Formula	Symmetry	Method	Result
InGa5As6	Pmm2	r²SCAN	volume of the unit cell (Z = 1) 283.6 Å³
Ba2NiAg3Si2	P3m1	SG4	volume of the unit cell (Z = 1) 184.3 Å³
SnAuZr	Pnma, No. 62	GGA-PBEsol	volume of the unit cell (12 atoms) 242.0 Å³
Ga3InBa	I-4m2, No. 119	MS2	volume of the unit cell 237.7 Å³; number of atoms in the cell 10; volume per atom 23.77 Å³
AgSn2As3	Cc	LDA	volume of the unit cell (Z = 4) 636.6 Å³
Pb3Rh4HfLa2	P-4m2, No. 115	PET-MAD-S 1.6 (machine-learned potential)	volume of the unit cell 226.7 Å³; number of atoms in the cell 10
Pt2SnTiSe8	Cm, No. 8	rVV10	volume of the unit cell 575.0 Å³; number of formula units Z 2
YbSe2	P4/nmm	r²SCAN	volume of the unit cell 136.4 Å³; number of formula units Z 2
cubic Laves phase Al2Sr	-	MACE-MPA-0 (machine-learned potential)	volume of the unit cell 566.1 Å³; number of formula units Z 8; volume per atom 23.59 Å³
Ga3Sc2Y3N8	Cm, No. 8	PET-OMat-S (machine-learned potential)	volume of the unit cell 414.7 Å³; number of formula units Z 2; volume per atom 12.96 Å³
Zn2NCl	R3m, No. 160	PBE+D3(BJ)	volume of the unit cell (hexagonal axes, Z = 3) 198.3 Å³
GaAlAs2	P-4m2	GGA-PBE	volume of the unit cell (8 atoms) 190.3 Å³
AlCo2Te	I4/mmm, No. 139	r²SCAN	volume of the unit cell 272.3 Å³; number of atoms in the cell 16
ScSbO4	I-4, No. 82	GGA-PBEsol	volume of the unit cell (12 atoms) 315.4 Å³
VNb	Cmmm, No. 65	GGA-PBE	volume of the unit cell (Z = 2) 63.56 Å³
ZrO2	P42/nmc	r²SCAN	volume of the unit cell (Z = 2) 67.81 Å³